Calculated properties

Within r²SCAN, Mn2CrTi [No. 225] is found to have an ε2^inter(0.5 eV) of 69, an ε2^inter(0.75 eV) of 27, an ε2^inter(1 eV) of 27, an ε2^inter(1.25 eV) of 20, an ε2^inter(1.5 eV) of 21 and an ε2^inter(2 eV) of 19.

Within r²SCAN, ScPSe [No. 129] is found to have an ε2^inter(0.5 eV) of 35, an ε2^inter(0.75 eV) of 6.5, an ε2^inter(1 eV) of 2.7, an ε2^inter(1.25 eV) of 2.3, an ε2^inter(1.5 eV) of 11 and an ε2^inter(2 eV) of 10.

AgTi2N [No. 166] was studied in r²SCAN, where its ε2^inter(3 eV) equals 10 and its ε2^inter(5 eV) equals 7.4.

Within r²SCAN, Ga4Ni3MgLa2 [No. 115] is found to have an ε2^inter(3 eV) of 11 and an ε2^inter(5 eV) of 7.4.

Within r²SCAN, InAu8Ca3 [No. 160] is found to have an ε2^inter(0.5 eV) of 141, an ε2^inter(0.75 eV) of 70, an ε2^inter(1 eV) of 41, an ε2^inter(1.25 eV) of 30, an ε2^inter(1.5 eV) of 18 and an ε2^inter(2 eV) of 9.6.

Within r²SCAN+rVV10, YbCdO2H2Br2 [No. 156] is found to have an ε2^inter(0.5 eV) of 8.1, an ε2^inter(0.75 eV) of 2.2, an ε2^inter(1 eV) of 1.1, an ε2^inter(1.25 eV) of 0.77, an ε2^inter(1.5 eV) of 0.60 and an ε2^inter(2 eV) of 0.83.

LaZrSe3 [Cmcm] was studied in r²SCAN+rVV10, where its ε2^inter(3 eV) equals 9.8 and its ε2^inter(5 eV) equals 8.8.

Within r²SCAN, AlZn2PdLa [No. 44] is found to have an ε2^inter(0.5 eV) of 87, an ε2^inter(0.75 eV) of 66, an ε2^inter(1 eV) of 43, an ε2^inter(1.25 eV) of 25, an ε2^inter(1.5 eV) of 16 and an ε2^inter(2 eV) of 12.

Within r²SCAN, Zn2Cu2Ca [No. 139] is found to have an ε2^inter(3 eV) of 3.7 and an ε2^inter(5 eV) of 4.6.

Within r²SCAN, TaVIr2 [P4/mmm] is found to have an ε2^inter(0.5 eV) of 71, an ε2^inter(0.75 eV) of 31, an ε2^inter(1 eV) of 27, an ε2^inter(1.25 eV) of 25, an ε2^inter(1.5 eV) of 26 and an ε2^inter(2 eV) of 21.

Ir2CrMg [No. 123] was studied in r²SCAN, where its ε2^inter(3 eV) equals 21 and its ε2^inter(5 eV) equals 11.

Within r²SCAN, GaZn2Y [No. 194] is found to have an ε2^inter(3 eV) of 17 and an ε2^inter(5 eV) of 6.3.